DFT results

According to r2SCAN+rVV10, ZnK₂I₄ in P2₁, no. 4 has a dn_avg/dP of 58.81 10⁻³ per GPa, a max. stress optical coefficient (SOC) of 17.4 per TPa, a highest AO figure of merit for longitudinal acoustic waves of 74.29 10⁻¹⁵ s³/kg and a maximum n⁷p²/(ρv) for Brillouin scattering of 454.4 10⁻⁹ m² s/kg.